{"compound": "BaCaZnSb2", "space_group": "Cmc2_1", "system": "electron carriers", "method": "HSE06 + SOC", "highest power factor over relaxation time (300 K) [×10¹⁰ W/(m K² s)]": 3.6, "highest power factor over relaxation time (600 K) [×10¹⁰ W/(m K² s)]": 9.9, "highest power factor over relaxation time (900 K) [×10¹⁰ W/(m K² s)]": 18}
{"compound": "CuSnSeF", "space_group": "P4/nmm", "system": "electron carriers", "method": "r²SCAN + SOC", "remark": "The undoped crystal's own electrons and holes change the coefficient by 10 μV/K or more up to 10¹⁸ per cm³ at 600 K and up to 10¹⁹ at 900 K, and the second set's often at heavier doping and lower temperature too. Those values hang on the gap, and on giving electrons and holes the same relaxation time. r2SCAN usually makes a gap too narrow. HSE06 gives these bands a gap of 1.23 eV", "highest power factor over relaxation time (with a coefficient of at least 100 microvolt per K, 300 K) [×10¹⁰ W/(m K² s)]": 16}